Calculated properties

Compound & Symmetry & Theory & States at the Fermi level [per eV per atom] \\
\hline
MgCu$_{6}$Al$_{2}$ & C2/c, monoclinic & r²SCAN & 0.25 \\
Gd$_{5}$In$_{3}$O & I4/mcm, tetragonal & r²SCAN & 0.59 \\
AgCuF$_{4}$ & I4/mcm, tetragonal & r2SCAN+U & 0.62 \\
W$_{5}$Ge$_{3}$ & I4/mcm, tetragonal & r²SCAN & 0.50 \\
Ti6IrGe2 & P-62m & r²SCAN & 0.57 \\
Ti$_{2}$CuZn$_{8}$ & C2/m, monoclinic & r²SCAN & 0.33 \\
Fe$_{3}$Ni$_{12}$Pt & P4/mmm, tetragonal & r²SCAN & 0.74 \\
Hf$_{2}$FeCu$_{3}$Al$_{2}$ & P3m1, trigonal & r²SCAN & 0.44 \\
Mg$_{14}$FeBi & P$\bar{6}$m2, hexagonal & r²SCAN & 0.42 \\
UCoGe & P6$_{3}$/mmc, hexagonal & r²SCAN & 0.47 \\
YSc$_{2}$Ru$_{3}$ & P4/mmm, tetragonal & r²SCAN & 0.77 \\
La11Au4Al9 & Cmmm & r²SCAN & 0.56 \\
La$_{8}$PtCu$_{2}$ & C2/m, monoclinic & r²SCAN & 0.88 \\
La$_{5}$FeAu$_{2}$ & Pbam, orthorhombic & r²SCAN & 0.87 \\
Ta2MoZn & P4/mmm & r²SCAN & 0.31 \\
Sc8MgC5 & C2/m & r²SCAN & 0.39 \\